{"compound": "Cs4RhO5", "space_group": "I4", "method": "DFT (r2SCAN)", "elastic constant (C16) [GPa]": 5.4}
{"compound": "Ag2SiF8", "space_group": "C2/m", "method": "hybrid DFT (HSE06)", "sizes of the largest moments within atomic spheres (Ag) [μB]": 0.61, "sizes of the largest moments within atomic spheres (F) [μB]": 0.15}
{"compound": "Ag2F (10-10) deposited on Nd2O2Te (103)", "method": "r2SCAN+rVV10", "remark": "this method failed a lab check: work of separation", "work of separation [J/m²]": 1.45}
{"compound": "InSn", "space_group": "P4/mmm", "method": "DFT (r2SCAN)", "lattice constant a [Å]": 3.193, "lattice constant c [Å]": 5.306, "density [g/cm³]": 7.167, "mean distance to the nearest neighbour [Å]": 3.193}
{"compound": "Ni2Co(PO4)2", "space_group": "P21", "method": "r2SCAN+U", "mean on site force constant (Ni) [N/m]": 192, "mean on site force constant (Co) [N/m]": 167, "mean on site force constant (P) [N/m]": 980, "mean on site force constant (O) [N/m]": 340}
{"compound": "Tl2Ca3O6", "space_group": "Pbam", "method": "hybrid DFT (HSE06)", "theoretical least direct gap [eV]": 1.80, "theoretical band gap with spin-orbit coupling [eV]": 1.79, "theoretical least direct gap with spin-orbit coupling [eV]": 1.79}
{"compound": "BiSbS3", "space_group": "Pnma", "system": "spin-paired calculation", "method": "r2SCAN+rVV10", "volume [Å³/atom]": 24.8}
{"compound": "VMoMn4", "space_group": "F-43m", "system": "neutral V-on-Mo antisite, 24-atom cell", "method": "DFT-LDA", "density of states within about 0.4 eV of the Fermi level [states/eV per atom]": 1.471}
{"compound": "Mn4CuZnN2", "space_group": "Amm2", "method": "DFT (r2SCAN)", "states at the Fermi level per eV per atom of its element (Mn 3d)": 0.31, "states at the Fermi level per eV per atom of its element (Cu 3d)": 0.091, "states at the Fermi level per eV per atom of its element (Zn 3d)": 0.008, "states at the Fermi level per eV per atom of its element (N 2p)": 0.086}
{"compound": "Th2(CN2)N2", "space_group": "P-3m1", "method": "hybrid DFT (HSE06)", "theoretical least direct gap [eV]": 3.14, "theoretical band gap with spin-orbit coupling [eV]": 3.08}
{"compound": "ZrO2", "space_group": "Pbcn", "method": "DFT (r2SCAN)", "shear modulus [GPa]": 63.1, "Young's modulus [GPa]": 165, "experiment": "ZrO2 (monoclinic, P21/c): shear modulus = 96 GPa (polycrystal, 298 K); ZrO2 (phase not stated): Young's modulus = 200 GPa"}
{"compound": "Cs2S2O6", "space_group": "P63mc", "method": "DFT (r2SCAN)", "remark": "signs depend on the cell's orientation", "ions' part of the Pockels coefficient (r13) [pm/V]": -1.28, "ions' part of the Pockels coefficient (r51) [pm/V]": -0.29, "ions' part of the Pockels coefficient (r33) [pm/V]": 0.41}
{"compound": "In2PbF4", "space_group": "I4/mmm", "system": "2D form, 4 monolayers", "method": "r2SCAN+rVV10", "theoretical smallest direct gap [eV]": 1.902}
{"compound": "La3CoInS7", "space_group": "P63", "method": "DFT (r2SCAN)", "mean Bader charge (La) [e]": 1.96, "mean Bader charge (Co) [e]": 0.95, "mean Bader charge (In) [e]": 1.32, "mean Bader charge (S) [e]": -1.16}
{"compound": "RbCeCdS3", "space_group": "Cmcm", "method": "r2SCAN+rVV10", "largest spin moment within a sphere [μB]": 1.00, "best other order less best altermagnet [meV per magnetic atom]": -0.3}
{"compound": "K2LaCeS4", "space_group": "P2/m", "method": "r2SCAN+rVV10", "mean electron mass [m_e]": 3.40}
{"compound": "Ag4TeO5", "space_group": "P-1", "method": "DFT (r2SCAN)", "density [g/cm³]": 7.65, "energy above competing phases [meV/atom]": 13, "cohesive energy [eV/atom]": 3.33}
{"compound": "V3GeC2", "space_group": "P63/mmc", "method": "DFT (r2SCAN)", "plasma frequency [eV]": 3.63, "rms Fermi velocity [×10⁵ m/s]": 2.76, "resistivity times mean free path [×10⁻¹⁶ Ω m²]": 11.5, "lowest plasma frequency [eV]": 2.83, "highest plasma frequency [eV]": 3.97, "resistivity times mean free path along best axis [×10⁻¹⁶ Ω m²]": 10.1}
{"compound": "RbPrS2", "space_group": "R-3m", "method": "r2SCAN+rVV10", "vibrational free energy (50 K) [meV/atom]": 27, "vibrational free energy (100 K) [meV/atom]": 23, "vibrational free energy (200 K) [meV/atom]": 1, "vibrational free energy (298 K) [meV/atom]": -32, "vibrational free energy (600 K) [meV/atom]": -176, "vibrational free energy (1000 K) [meV/atom]": -427}
{"compound": "NiPd4Pt2", "space_group": "Cmmm", "method": "DFT (r2SCAN)", "magnetisation [T]": 0.24, "spin polarisation at Fermi level [%]": -20}
{"compound": "AgBi12In19O48", "space_group": "P1", "method": "r2SCANh", "theoretical band gap [eV]": 1.85}
{"compound": "MgHfTi", "space_group": "P4/nmm", "method": "DFT (r2SCAN)", "net moment [μB/atom]": 0.00}
{"compound": "Se", "space_group": "R-3", "method": "r2SCANh", "theoretical band gap [eV]": 1.92, "experiment": "band gap = 1.9 eV (rhombohedral (Se6 rings))"}
{"compound": "Ca5(PO4)3F", "space_group": "P63/m", "system": "at 300 K", "method": "DFT (r2SCAN)", "frequency below which heat is carried in 100 nm grains (50%) [cm-1]": 73}
{"compound": "Ca2Mo3O8", "space_group": "P63mc", "method": "r2SCAN+U", "rms displacement along one axis at 298 K (Ca) [Å]": 0.089, "rms displacement along one axis at 298 K (Mo) [Å]": 0.074, "rms displacement along one axis at 298 K (O) [Å]": 0.091}
{"compound": "Ca3Ga2N4", "space_group": "C2/m", "system": "at 600 K", "method": "DFT (r2SCAN)", "lattice thermal conductivity [W/(m K)]": 4.8, "isotopically pure lattice thermal conductivity [W/(m K)]": 4.9, "lattice thermal conductivity in 100 nm grains [W/(m K)]": 3.7, "lattice thermal diffusivity [mm²/s]": 1.8, "isochoric heat capacity [MJ/(m³ K)]": 2.70, "heat capacity weighted anharmonic linewidth percent of frequency": 3.7}
{"compound": "C12H12NaO12Yb", "space_group": "C2221", "method": "r2SCAN+rVV10", "volume [Å³/atom]": 9.9}
{"compound": "SrSc2O4", "space_group": "Pnma", "system": "negative charge carriers (e⁻)", "method": "HSE06+SOC", "Seebeck coefficient at 300 K (doping 1e+18 per cm³) [μV/K]": -478, "Seebeck coefficient at 300 K (doping 1e+19 per cm³) [μV/K]": -283, "Seebeck coefficient at 300 K (doping 1e+20 per cm³) [μV/K]": -113, "Seebeck coefficient at 300 K (doping 1e+21 per cm³) [μV/K]": -29}
{"compound": "ZnTiF6", "space_group": "R-3", "method": "DFT (r2SCAN)", "band edge's slope at 300 K (valence edge at a fixed lattice) [meV/K]": 0.81, "band edge's zero point shift (valence edge at a fixed lattice) [meV]": 535, "band edge's shift at 300 K (valence edge at a fixed lattice) [meV]": 655}
{"compound": "Mn3GeS7", "space_group": "P1", "method": "r2SCAN+rVV10", "nearest neighbours (Ge–S) [Å]": 2.24, "nearest neighbours (Mn–S) [Å]": 2.30}
{"compound": "junction between In0.125Al0.5625Ga0.3125N and GaN, (0001) orientation, at the in-plane lattice constant of In0.1875Ga0.8125N", "method": "HSE06+SOC", "remark": "this method failed a lab check: barrier for holes", "hole barrier from the first layer into the second [eV]": -0.271}
{"compound": "Te3SeO8", "space_group": "P-1", "system": "V_Te, Wyckoff 2i, x = 0.0, y = 0.26, z = 0.43, growth conditions giving the defect its lowest formation energy", "method": "r2SCAN+rVV10 with HSE06 band edges", "remark": "From another starting structure this defect rearranged the whole cell, so a lower form exists, its energies are upper limits, and its levels may be wrong", "formation energy with Fermi level at valence band top (charge +2) [eV]": 2.93, "formation energy with Fermi level at valence band top (charge 0) [eV]": 4.93, "formation energy with Fermi level at valence band top (charge -2) [eV]": 7.07, "formation energy with Fermi level at valence band top (charge -4) [eV]": 9.87}